First-principles data

When HfTi₂S₆ (P3̄1m) is calculated with optPBE-vdW, the lowest q = 0 optical phonon frequency ν_opt (minus sign if imaginary) is 58.34 cm⁻¹. When Co₃Cd₂ (P4/mmm) is calculated with SevenNet-0 (machine-learned potential) (remark: doubtful: it relaxed to a cell whose proportions differ from the given one's by over 8%), the lowest q = 0 optical phonon frequency ν_opt (minus sign if imaginary) is 40.52 cm⁻¹. When molybdenum diphosphide (MoP₂) (C2/m) (on the lattice of NbP2) is calculated with PET-OMAD-S (machine-learned potential), the lowest q = 0 optical phonon frequency ν_opt (minus sign if imaginary) is 169.2 cm⁻¹. When indium(II) sulfide (InS) (Pnnm) (-0.5% biaxial strain in the (100) plane) is calculated with PBEsol, the lowest q = 0 optical phonon frequency ν_opt (minus sign if imaginary) is 40.26 cm⁻¹, the one-third of the trace of the high-frequency dielectric tensor is 10.36 and the long-wavelength index of refraction (isotropic average) is 3.219. We ran PET-OMat-S (machine-learned potential) on Nb₃VPt₄Si₄ (Pm) and found that its lowest q = 0 optical phonon frequency ν_opt (minus sign if imaginary) is 82.83 cm⁻¹. We ran PBEsol on W₂TiSiC₄ (P3m1) (+1% biaxial strain in the (0001) plane) and found that its lowest q = 0 optical phonon frequency ν_opt (minus sign if imaginary) is 64.24 cm⁻¹. When Zn₂Ga₂O₅ (R3m) (-1.5% biaxial strain in the (10-10) plane) is calculated with PBEsol, the lowest q = 0 optical phonon frequency ν_opt (minus sign if imaginary) is 60.66 cm⁻¹. When TiAl3-type Pd₃In (at 7.5 GPa) is calculated with PBEsol, the lowest q = 0 optical phonon frequency ν_opt (minus sign if imaginary) is 152.4 cm⁻¹. When W₂Nb (Cmcm) (+1.2% biaxial strain in the (100) plane) is calculated with r²SCAN, the lowest q = 0 optical phonon frequency ν_opt (minus sign if imaginary) is 122.3 cm⁻¹. When Mo2GaC MAX phase (P63/mmc) (+2% uniaxial strain along [1-100]) is calculated with PET-OMat-S (machine-learned potential), the lowest q = 0 optical phonon frequency ν_opt (minus sign if imaginary) is 74.22 cm⁻¹. When AgSnSb (F4̄3m) is calculated with PBEsol (remark: doubtful), the lowest q = 0 optical phonon frequency ν_opt (minus sign if imaginary) is 72.22 cm⁻¹. When ordered Cs₀.₅Rb₀.₅LiTe (P4mm) is calculated with AM05, the lowest q = 0 optical phonon frequency ν_opt (minus sign if imaginary) is 51.62 cm⁻¹, the one-third of the trace of the high-frequency dielectric tensor is 4.581, the long-wavelength index of refraction (isotropic average) is 2.140 and the n_e − n_o is -0.109.